Simulation summary

| compound | symmetry | functional | remark | total magnetic moment [μB/formula unit] |
|---|---|---|---|---|
| La3CrO6 | Cmc2_1 | PBE+U | another spin order may be lower | 3.0 |
| BaCaSi | Pnma | GGA-PBE | - | 0.00 |
| Li2MgSi | F-43m | HSE | - | 0.00 |
| Sr3Tb2Si3O12 | Ia-3d | HSE | 4f moments left out | 0.00 |
| Fe4Ni | R-3m | GGA-PBEsol | - | 10.87 |
| Ni3Pt3GeSi2 | P-62m | r²SCAN | - | 0.00 |
| MoCo2 | Fd-3m | LDA (VWN) | another spin order may be lower | 0.63 |
| Cs2CuScI6 | Fm-3m | r²SCAN+rVV10 | - | 0.00 |